{"compound": "LaBaBS4", "space_group": "P2_1/m, #11", "method": "DFT-r2SCAN", "Ba a-axis RMS displacement at 298 K [Å]": 0.131, "rms vibrational amplitude of Ba in the b direction at 298 K [Å]": 0.106, "root-mean-square displacement of barium along the c axis at 298 K [Å]": 0.096, "La a-axis RMS displacement at 298 K [Å]": 0.100, "rms vibrational amplitude of La in the b direction at 298 K [Å]": 0.117, "root-mean-square displacement of lanthanum along the c axis at 298 K [Å]": 0.087}
{"compound": "Np3Te4", "space_group": "I-43d, #220", "method": "r²SCAN+rVV10", "local magnetic moment on Np [Bohr magnetons]": 4.01, "local magnetic moment on Te [Bohr magnetons]": -0.07}
{"compound": "Al2Ru3Si3", "space_group": "P-1, #2", "method": "r²SCAN + spin-orbit coupling", "remark": "The undoped crystal's own electrons and holes change the coefficient by 10 μV/K or more up to 10¹⁸ per cm³ at 300 K, up to 10¹⁹ at 600 K and up to 10²⁰ at 900 K, and the second set's often at heavier doping and lower temperature too. Those values hang on the gap, and on giving electrons and holes the same relaxation time. HSE06 gives these bands a gap of 0.60 eV", "undoped electrical conductivity over relaxation time along the best-conducting direction at 300 K [×10¹⁸ per Ω m s]": 0.083, "undoped electrical conductivity over relaxation time along the best-conducting direction at 600 K [×10¹⁸ per Ω m s]": 1.4, "undoped electrical conductivity over relaxation time along the best-conducting direction at 900 K [×10¹⁸ per Ω m s]": 4.2, "intrinsic conductivity per relaxation time σ/τ at 300 K along the second most conductive axis [×10¹⁸ per Ω m s]": 0.023, "intrinsic conductivity per relaxation time σ/τ at 600 K along the second most conductive axis [×10¹⁸ per Ω m s]": 0.57, "intrinsic conductivity per relaxation time σ/τ at 900 K along the second most conductive axis [×10¹⁸ per Ω m s]": 2.4}
{"compound": "Rb2Y2PaTe6", "space_group": "C2/m", "method": "r²SCAN+rVV10", "principal EFG component Vzz at the Rb site [×10²¹ V/m²]": -3.03, "ηQ(Rb)": 0.02, "abs(CQ) for Rb [MHz]": 9.77, "highest ν_NQR(Rb) [MHz]": 4.89, "principal EFG component Vzz at the Y site [×10²¹ V/m²]": 0.129, "ηQ(Y)": 0.87}
{"compound": "Y2AgAu3", "space_group": "P-3m1", "method": "DFT-r2SCAN", "imaginary part of the interband dielectric function at 3 eV": 5.9, "imaginary part of the interband dielectric function at 5 eV": 6.2}
{"compound": "ZnAlSb2", "space_group": "I-42d", "method": "r²SCAN+rVV10", "imaginary part of the interband dielectric function at 3 eV": 4.4, "imaginary part of the interband dielectric function at 5 eV": 11}
{"compound": "NiCrSe4", "space_group": "P2/m", "method": "r²SCAN+rVV10", "mean atoms-in-molecules (AIM) basin volume for Ni [Å^3]": 10.5, "mean atoms-in-molecules (AIM) basin volume for Cr [Å^3]": 10.2, "mean atoms-in-molecules (AIM) basin volume for Se [Å^3]": 23.8}
{"compound": "AlVFe2", "space_group": "P4/mmm, #123", "method": "DFT-HSE06", "theoretical energy gap [eV]": 0.97}